Simulation summary

Sc₂CoNiO₆ in P2₁/c | DFT-PBEsol | atomic volume 9 A^3/atom
In₄Al₃As₄P₃ in R3m, at 1.5 GPa | DFT (r2SCAN) | atomic volume 24 A^3/atom
Nb₅Rh in Cmmm | DFT (r2SCAN) | Rh-site V_zz 9.13 ×10²¹ V/m² | η of the EFG at Rh 0.46
La₆ScZn₂ in C2/m | DFT (r2SCAN) | density of states at the Fermi level 1.09 per eV per atom
Na2BO2(OH) in Pnma, holes | HSE06+SOC | thermopower S with 1e+18 carriers/cm³ at room temperature 727 μV/K | thermopower S with 1e+19 carriers/cm³ at room temperature 528 μV/K | thermopower S with 1e+20 carriers/cm³ at room temperature 332 μV/K | thermopower S with 1e+21 carriers/cm³ at room temperature 149 μV/K
VNi₅Pt₂ in Pbam | DFT (r2SCAN) | density of states at the Fermi level 1.21 per eV per atom
In2Ga3P4Sb in R3m, +1.6% biaxial strain in the (0001) plane | DFT-PBEsol | lowest Γ-point phonon frequency excluding acoustic modes (imaginary reported as negative) 37.56 cm^-1
LaPuZn₂Sb₂O₂ in P4mm | DFT (r2SCAN) | magnitude of the Pu spin magnetic moment with spin-orbit coupling 4.20 μ_B
Ti₂AuGa in P4/mmm | DFT (r2SCAN) | m(Ti) 0.78 μ_B | m(Au) 0.05 μ_B
Cs₂CoP₄O₁₂ in P2₁/c | r2SCAN+U | net magnetic moment μ 0.0 μB per atom
Zn2Ga3Ge5 in P-3m1 | DFT-PBEsol | density ρ 5.58 g cm⁻³ | DOS at E_F 0.14 per eV per atom
CsBaVO₄ (011) surface in P2₁2₁2₁ | DFT (r2SCAN) | surface ionization potential (IP) 5.0 eV